According to PBE, RuMo [R-3m] has a density of states within about 0.2 eV of the Fermi level of 1.000 states/eV per atom, a mean Fermi velocity of 5.699 10⁵ m/s, a Drude plasma energy (mean over directions) of 8.758 eV, a Drude plasma energy (in the basal plane) of 9.290 eV, a Drude plasma energy (along c) of 7.583 eV and a resistivity times mean free path, ρλ (mean over directions) of 4.648 10⁻¹⁶ Ω m².

According to PBE, Ti2AlC MAX phase [P63/mmc, hexagonal] (-1.5% biaxial strain in the (0001) plane) has a density of states within about 0.2 eV of the Fermi level of 0.371 states/eV per atom, an energy relative to the unstrained cell of 6.992 meV/atom and a mean in-plane stress, positive in tension of -5.355 GPa.

According to WC, CoAl3 [P4/mmm, tetragonal] has a density of states within about 0.2 eV of the Fermi level of 0.451 states/eV per atom and a mean Fermi velocity of 5.751 10⁵ m/s.

According to LAK, CsCl-type LiAg [Pm-3m] has a density of states within about 0.2 eV of the Fermi level of 0.283 states/eV per atom.